With mTASK, we obtain for Ag2SnCl6 (R-3) (-2% equibiaxial strain in (0001)) (remark: doubtful) a hole mass (harmonic mean over directions) of 2.622 m_e.
Calculations on C5H4Br2OS2 (C2/c) (at 3 GPa) with HLE16 yield a hole mass (harmonic mean over directions) of 1.124 m_e.
With r²SCAN+rVV10, we obtain for zincblende MgTe a hole mass (harmonic mean over directions) of 0.452 m_e.
With TPSS, we obtain for Cs2TeF4Cl2 (I4/mmm) a hole mass (harmonic mean over directions) of 2.870 m_e.
Calculations on C10H18 (P21/c) (at 1 gigapascals) with r²SCAN+D3(BJ) yield a hole mass (harmonic mean over directions) of 2.093 m_e.
Calculations on Cu2CdSnS4 (Fmm2) with r²SCAN yield a hole mass (harmonic mean over directions) of 0.214 m_e.
Calculations on Cs2Y2S3Te (P3m1) with LDA (VWN) yield a hole mass (harmonic mean over directions) of 0.448 m_e.
With r²SCAN, we obtain for CdSnO3 (R3c) a hole mass (harmonic mean over directions) of 2.172 m_e and an energy relative to the R-3 structure of 15.87 meV/atom.
Calculations on C20H28S4 (P-1) with r²SCAN+D3(BJ) (remark: doubtful: the cell isn't fully relaxed) yield a hole mass (harmonic mean over directions) of 1.669 m_e.
With vdW-DF-C09, we obtain for PbBi2S4 (R-3m) a hole mass (harmonic mean over directions) of 0.212 m_e.
Calculations on Ba2HfZrF12 (C222) with GGA-PBEsol (remark: doubtful) yield a hole mass (harmonic mean over directions) of 1.782 m_e.
With r²SCAN+D3(BJ), we obtain for C2H7N3O2 (P-1) (at 4 GPa) (remark: doubtful) a hole mass (harmonic mean over directions) of 2.650 m_e.
Calculations on LuIrF6 (R-3) with PBEsol+U (remark: doubtful) yield a hole mass (harmonic mean over directions) of 4.255 m_e.
Calculations on Mg3Cd2HgSe6 (P3m1) with r²SCAN yield a hole mass (harmonic mean over directions) of 0.355 m_e.
Calculations on CsKSe (F-43m) with PBEsol+SOC yield a hole mass (harmonic mean over directions) of 2.485 m_e.
With r²SCAN, we obtain for Cu2ZnCdGa2S6 (P1) a hole mass (harmonic mean over directions) of 0.491 m_e.